Simulation summary

MgPd3In2 (space group P-3m1, no. 164) by r2SCAN → elastic constant (C11) 196 GPa, elastic constant (C12) 97.2 GPa, elastic constant (C13) 82.8 GPa, elastic constant (C33) 216 GPa, elastic constant (C44) 32.4 GPa, elastic constant (C14) -22.8 GPa
HfFeGe (space group P4/nmm, no. 129), (001)-oriented surface, 6.2 Å thick by PBEsol+DMFT → largest lasting moment of a d shell in the paramagnet 0.103 μB, largest instantaneous moment of a d shell 1.687 μB
rhombohedral lanthanum gallate, gallium vacancy by r2SCAN with HSE06 band edges (remark: further charges may be stable) → emission width at 300 K (electron capture at charge -2) 0.62 eV
Tl3Y2PuSe6 (space group C2/m, no. 12) by HSE06 → theoretical least direct gap 2.16 eV
Y2NiAu3Ga4 (space group P-4m2, no. 115) by r2SCAN → plasma frequency 5.23 eV, rms Fermi velocity 6.34 ×10⁵ m/s, resistivity times mean free path 11.7 ×10⁻¹⁶ Ω m², lowest plasma frequency 4.78 eV, highest plasma frequency 5.44 eV, resistivity times mean free path along best axis 10.4 ×10⁻¹⁶ Ω m²
Li24TaNb7O32 (space group R3m, no. 160) by HSE06 → volume 9.2 Å³/atom
Pd3S (space group Cmcm), Sb substituting for Pd (10-fold site), 8.33% Sb by r2SCAN → lattice constant a 7.314 Å, lattice constant b 5.441 Å, lattice constant c 6.628 Å, mean distance from the doped site to its 2 nearest neighbours 2.744 Å, change in volume per atom 4.349 %
Ni3CuSi6 (space group R-3m, no. 166) by r2SCAN → nearest neighbours (Ni–Si) 2.27 Å, nearest neighbours (Ni–Cu) 2.37 Å
ordered Pt3In0.5Al0.5 (space group P4/mmm, no. 123) by r2SCAN → shear modulus 75.5 GPa, Young's modulus 204 GPa, Poisson ratio 0.35, density 17.6 g/cm³, hydrostatic bulk modulus 231 GPa, universal anisotropy index 0.41
MgAg2SnSe4 (space group I-42m, no. 121), under biaxial strain of +0.5% in the (100) plane by rMS-RPBEl → theoretical smallest direct gap 0.240 eV
amorphous In9As29Sb10Se52 by r2SCAN+rVV10 (remark: a learned potential made the glass) → electronic dielectric constant 9.57, static dielectric constant 18.8
InCrO3 (space group R-3, no. 148) by r2SCAN+U → volume 11.2 Å³/atom
Pb2PtBr8 (space group C2/m, no. 12) by r2SCAN+rVV10 → volume 32.1 Å³/atom
Fm-3m YP(100) on Pnma YScO3(001) by r2SCAN+rVV10 (remark: this method failed a lab check: work of separation) → work of separation 1.24 J/m²
AgNi2Ga (space group P4/mmm, no. 123) by PBEsol → bulk modulus 173 GPa
Na2MgCl4 (space group Imma, no. 74), (110)-oriented surface by r2SCAN+rVV10 → surface energy 0.27 J/m2
MgSnGe2O6 (space group R3) by r2SCAN+rVV10 (remark: doubtful) → hole mass (harmonic mean over directions) 0.845 m_e
HoCuS2 (space group Pnma, no. 62) by r2SCAN → shear modulus 33.9 GPa, Young's modulus 89.0 GPa, Poisson ratio 0.31, density 5.96 g/cm³, hydrostatic bulk modulus 79.6 GPa, universal anisotropy index 0.34
NaScSe2 (space group R-3m, no. 166), (10-14)-oriented surface by r2SCAN → surface ionization energy 5.25 eV
NbRe5Te8 (space group P1, no. 1), temperature: 600, bands: hse06, carriers: holes, doping: 19 by strained cells' stresses (r2SCAN+rVV10) → longitudinal modulus, as AMSET was given it 89 GPa
VRuIrGa (space group F-43m, no. 216) by r2SCAN → mean Bader basin volume (V) 8.9 Å³, mean Bader basin volume (Ru) 16.0 Å³, mean Bader basin volume (Ir) 19.0 Å³, mean Bader basin volume (Ga) 10.4 Å³
Lu3Si5 contact on AlSb(110) by r2SCAN → interface energy 0.57 J/m²
amorphous Si59N41 (at.%, 2.867 g/cm3) by r2SCAN+rVV10 (remark: a learned potential made the glass; this method failed its lab check; its conductivities tend to be low) → Allen-Feldman thermal conductivity (600 K) 1.23 W/(m K)
MgCu3Al9 (space group C2/m) by r2SCAN → colour CIELAB (L*) 92, colour CIELAB (a*) 0.00, colour CIELAB (b*) -1, colour CIELAB (C*) 1
LaRhCuGaSn (space group P4/nmm) by r2SCAN → field gradient Vzz (Cu) -1.17 ×10²¹ V/m², field gradient's asymmetry (Cu) 0.00, quadrupole coupling size (Cu) 6.24 MHz, highest NQR line (Cu) 3.12 MHz, field gradient Vzz (Ga) 6.83 ×10²¹ V/m², field gradient's asymmetry (Ga) 0.00
Cs2SeBr4Cl2 (space group I4/mmm, no. 139) by r2SCAN+rVV10 → highest phonon frequency 291 cm-1, highest longitudinal phonon frequency at gamma 291 cm-1, mean phonon frequency 106 cm-1, Debye temperature of the mean phonon frequency 204 K, widest phonon gap 37 cm-1, zero point energy 19.8 meV/atom
Au3ZnSb2 (space group I4/mmm, no. 139) by r2SCAN → states at Fermi level with spin-orbit coupling 0.40 per eV per atom
θ-manganese mononitride (space group I4/mmm, no. 139) by WC → density of states within about 0.4 eV of the Fermi level 0.450 states/eV per atom, largest spin moment on one atom 3.071 μB; vs lab value: MnN (θ, tetragonally distorted rocksalt, I4/mmm): ordered moment 3.3 μB (for Mn, 298 K, neutron powder diffraction)
La3Ga4Ge2 (space group C2/m, no. 12) by r2SCAN → states at the Fermi level 0.32 per eV per atom
Y2NiIr4P3 (space group P-4m2, no. 115) by r2SCAN → mean Bader basin volume (Y) 13.9 Å³, mean Bader basin volume (Ni) 11.3 Å³, mean Bader basin volume (Ir) 19.3 Å³, mean Bader basin volume (P) 14.2 Å³
BaHf2O5 (space group C2/m, no. 12), barium vacancy, 2a position (0, 0, 0), optimal growth conditions for forming this defect by r2SCAN with HSE06 band edges → formation energy with Fermi level at valence band top (charge +2) 2.59 eV, formation energy with Fermi level at valence band top (charge +1) 2.86 eV, formation energy with Fermi level at valence band top (charge -1) 3.90 eV, formation energy with Fermi level at valence band top (charge -2) 5.12 eV
BaZrO3 (space group R-3c) by r2SCAN + spin-orbit coupling → valence spin splitting 0.00 meV, valence spin splitting coefficient α 0.00 eV Å, conduction split off energy 0.083 eV, conduction spin splitting 0.00 meV, conduction spin splitting coefficient α 0.00 eV Å